DFT results

At the r²SCAN level, PdSm2O4 (I4/mmm, no. 139) shows a volume of 14 Å³ per atom.
At the r²SCAN level, BaMo4O16P2 (I-42m, no. 121) shows an energy above hull of 0.0 meV/atom, a cohesive energy of 5.71 eV/atom and a density of 4.43 g/cm³.
At the r²SCAN level, PtP2O6 (Pmna) shows a mean electron effective mass of 4.50 electron masses.
According to r²SCAN, PdB2O4 (I-42d, no. 122) has a mean Bader charge (Pd) of 1.01 e, a mean Bader charge (B) of 2.44 e and a mean Bader charge (O) of -1.47 e.
According to r²SCAN, Sn2PtPd2 (Cmc21, no. 36) has a volume of 18 Å³ per atom.
At the r²SCAN level, In2NbZr (P4/mmm, no. 123) shows a nearest neighbours (In–In) of 3.02 Å and a nearest neighbours (Zr–Nb) of 3.02 Å.
According to GGA-PBEsol, Nb2Y2C3 (110) (C2/m, no. 12) (9.7 Å film) has a surface energy of 2.2 J/m².
At the r²SCAN level, Sn2PdBa3O9 (P-3m1, no. 164) (remark: without LO-TO splitting) shows a highest zone-center phonon frequency of 755 cm⁻¹.
At the HSE level, Zn4Ag3CuLi (Imm2, no. 44) (+1.5% biaxial strain in the (010) plane, other dimensions held) shows a calculated band gap of 0.0 eV.
According to r²SCAN, Y3SiSe2 (Immm, no. 71) (remark: metallic, and in good metals electrons carry most of the heat) has an electronic thermal conductivity by Wiedemann Franz at 300 K of 38 W/(m K), a bulk over shear modulus of 1.49, a longitudinal sound speed of 5.32 km/s, a transverse sound speed of 3.17 km/s, a mean sound speed of 3.51 km/s, a Debye temperature of 360 K and a minimum lattice thermal conductivity of 0.77 W/(m K).
According to r²SCAN, AgPF6 (R-3) has a mean electron effective mass of 0.65 electron masses.
At the r2SCAN+D3(BJ) level, Mo3TaSe7Te (P3m1, no. 156) (at 1.5 GPa) shows a density of states within about 0.4 eV of the Fermi level of 0.219 states/eV per atom.
At the r2SCAN+SOC level, TaO2 (I41/a) (remark: The undoped crystal's own electrons and holes change the coefficient by 10 μV/K or more up to 10¹⁸ per cm³ at 300 K, up to 10²⁰ at 600 K and up to 10²⁰ at 900 K, and the second set's often at heavier doping and lower temperature too. Those values, of which some even have their sign reversed, hang on the gap, and on giving electrons and holes the same relaxation time. r2SCAN usually makes a gap too narrow. HSE06 gives these bands a gap of 1.07 eV) shows a undoped conductivity over relaxation time (a, 300 K) of 0.0028 ×10¹⁸ per Ω m s, a undoped conductivity over relaxation time (a, 600 K) of 0.32 ×10¹⁸ per Ω m s, a undoped conductivity over relaxation time (a, 900 K) of 2.0 ×10¹⁸ per Ω m s, a undoped conductivity over relaxation time (c, 300 K) of 0.0022 ×10¹⁸ per Ω m s, a undoped conductivity over relaxation time (c, 600 K) of 0.24 ×10¹⁸ per Ω m s and a undoped conductivity over relaxation time (c, 900 K) of 1.5 ×10¹⁸ per Ω m s.
According to r2SCAN+rVV10, PtWCl6 (P-1) has a net magnetic moment of 0.0 μB per atom.
According to LDA, antifluorite Be2B (Fm-3m) has an isotropic shear modulus of 119 GPa, an isotropic Young's modulus of 285 GPa, an isotropic Poisson's ratio of 0.197, an elastic constant C11 of 277 GPa, an elastic constant C12 of 96.7 GPa and an elastic constant C13 of 96.7 GPa. When it is measured, the shear modulus is 123 GPa (ceramic, ultrasonic velocity).
According to r2SCAN+rVV10, C8H10MnN12 (P-1, no. 2) has a field gradient Vzz (Mn) of 2.33 ×10²¹ V/m², a field gradient's asymmetry (Mn) of 0.72, a quadrupole coupling size (Mn) of 18.6 MHz and a highest NQR line (Mn) of 5.16 MHz.
At the r2SCAN+U level, CuBiF6 (Fm-3m, no. 225) shows a field gradient Vzz (Cu) of -3.32 ×10²¹ V/m², a field gradient's asymmetry (Cu) of 0.00, a quadrupole coupling size (Cu) of 17.6 MHz, a highest NQR line (Cu) of 8.82 MHz, a field gradient Vzz (F) of 17.3 ×10²¹ V/m² and a field gradient's asymmetry (F) of 0.00.
At the r²SCAN level, Mo4Ti3Nb2 (P-3m1, no. 164) shows a density of states within about 0.2 eV of the Fermi level of 1.023 states/eV per atom.
According to r²SCAN, VNb3Se6 (10-10) (P6322, no. 182) (top layer half a plane of Nb2Se4, then Nb2VSe4) has a moment within spheres of topmost atoms (V) of 2.11 μB.
According to r²SCAN, Ga6Ir5Ni (P2/m, no. 10) has a field gradient Vzz (Ni) of -0.61 ×10²¹ V/m², a field gradient's asymmetry (Ni) of 0.56, a quadrupole coupling size (Ni) of 2.41 MHz and a highest NQR line (Ni) of 1.27 MHz.
At the HSE level, NaUI4Cl2 (C2) shows a sizes of the largest moments within atomic spheres (U) of 1.22 μB.
According to r²SCAN, ZnIr2Ca2Ge3 (Cm, no. 8) has a resistivity times mean free path along worst axis of 26.5 ×10⁻¹⁶ Ω m².
At the r2SCAN+SOC level, ScYIr4 (F-43m) shows a formation energy of -0.9 eV per atom.
At the r²SCAN level, calcium molybdenum oxide (I41/amd, no. 141) shows a vibrational free energy (50 K) of 68 meV/atom, a vibrational free energy (100 K) of 66 meV/atom, a vibrational free energy (200 K) of 54 meV/atom, a vibrational free energy (298 K) of 35 meV/atom, a vibrational free energy (600 K) of -61 meV/atom and a vibrational free energy (1000 K) of -241 meV/atom.